Te2S3 in P3221
functional: r2SCAN+rVV10
volume of the conventional unit cell: 414.3 Å³
number of atoms in the cell: 15

MgZn3O4 in Pm
functional: GGA-PBEsol
volume of the conventional unit cell (8 atoms): 94.86 Å³
volume per atom: 11.86 Å³

Rb2K2ZrPo4 in P-4
functional: r2SCAN meta-GGA
volume of the conventional unit cell: 863.6 Å³
number of atoms in the cell: 18

Rb2SeBr4 in I4/mmm
functional: r2SCAN+SOC
volume of the conventional unit cell (14 atoms): 538.7 Å³

lead tetraborate (PbB4O7) in Pmn21
functional: revTPSS
volume of the conventional unit cell (24 atoms): 206.6 Å³
volume per atom: 8.610 Å³

MgBi2TiO6 in R-3
functional: GGA-PBEsol
volume of the conventional unit cell (hexagonal axes): 366.1 Å³
number of formula units Z: 3

Zn3SbI3 in Pm
functional: PET-OMat-S (machine-learned potential)
volume of the conventional unit cell: 251.4 Å³
number of atoms in the cell: 7
volume per atom: 35.92 Å³

Al3B5N5P3 in P3m1
functional: r2SCAN+D3(BJ)
volume of the conventional unit cell (Z = 1): 167.4 Å³

CsIn2As2 in I4/mmm
functional: GGA-PBE
volume of the conventional unit cell (10 atoms): 340.6 Å³
volume per atom: 34.06 Å³

gamma titanium monoaluminide
functional: HSE06 hybrid DFT
volume of the conventional unit cell (Z = 1): 32.04 Å³

CsSnH in P21/m
functional: GGA-PBEsol
volume of the conventional unit cell (6 atoms): 193.8 Å³
volume per atom: 32.30 Å³

niobium monoarsenide (NbAs) in P63/mmc
functional: DFT-LDA
volume of the conventional unit cell: 68.96 Å³
number of atoms in the cell: 4

V2PdAuS4 in P-3m1
functional: r2SCAN+SOC
volume of the conventional unit cell: 130.8 Å³
number of atoms in the cell: 8

CaZnHgF6 in Imm2
functional: GGA-PBEsol
volume of the conventional unit cell (Z = 2): 226.8 Å³

Ba5Zn4Cd2 in Amm2
functional: r2SCAN meta-GGA
volume of the conventional unit cell: 718.3 Å³
number of atoms in the cell: 22

Pt2Cu in C2/c
functional: PET-OMAD-S (machine-learned potential)
volume of the conventional unit cell: 167.4 Å³
number of atoms in the cell: 12
volume per atom: 13.95 Å³

Mg3HgTeSe3 in Ima2
functional: HSE06 hybrid DFT
volume of the conventional unit cell (32 atoms): 918.1 Å³

Li3NO4 in Pmn21
functional: r2SCAN meta-GGA
volume of the conventional unit cell: 138.4 Å³
number of atoms in the cell: 16
volume per atom: 8.650 Å³

Ba3As2O8 in R-3m
functional: r2SCAN+D3(BJ)
volume of the conventional unit cell (hexagonal axes): 608.8 Å³
number of formula units Z: 3

VW2CN2 in Amm2
functional: PET-OMat-S (machine-learned potential)
volume of the conventional unit cell: 119.2 Å³
number of atoms in the cell: 12
volume per atom: 9.931 Å³

SrCa3Hf4O12 in Pm
functional: r2SCAN meta-GGA
volume of the conventional unit cell (20 atoms): 258.8 Å³
volume per atom: 12.94 Å³

Hf3Ru2Ga in P4/mmm
functional: GGA-PBEsol
volume of the conventional unit cell: 101.8 Å³
number of formula units Z: 1

Ge3C in P63mc
functional: GGA-PBEsol
volume of the conventional unit cell (Z = 2): 136.8 Å³
volume per atom: 17.10 Å³

InGaAlN3 in Cm
functional: MACE-MPA-0 (machine-learned potential)
volume of the conventional unit cell: 150.2 Å³
number of formula units Z: 2

ThSi2-type BaGe2 in I41/amd
functional: DFT-LDA
volume of the conventional unit cell: 314.8 Å³
number of formula units Z: 4

CsGaBiH in P3m1
functional: GGA-PBEsol
volume of the conventional unit cell (Z = 1): 116.0 Å³
volume per atom: 29.00 Å³

CdHgZn2Se4 in Cm
functional: HSE06 hybrid DFT
volume of the conventional unit cell: 417.2 Å³
number of formula units Z: 2
volume per atom: 26.08 Å³

Ru13Ir3 in P4/mmm
functional: GGA-PBEsol
volume of the conventional unit cell: 223.7 Å³
number of atoms in the cell: 16
volume per atom: 13.98 Å³

AuAlSe2 in R-3m
functional: rev-vdW-DF2
volume of the conventional unit cell (hexagonal axes): 281.1 Å³
number of formula units Z: 3

LiScSb in P4/nmm
functional: r2SCAN+rVV10
volume of the conventional unit cell (Z = 2): 148.9 Å³

Ba2CoAsO6 in R-3m
functional: r2SCAN meta-GGA
volume of the conventional unit cell (hexagonal axes): 782.4 Å³
number of formula units Z: 6

LaGa2 in P6/mmm
functional: GGA-PBEsol
volume of the conventional unit cell (3 atoms): 69.24 Å³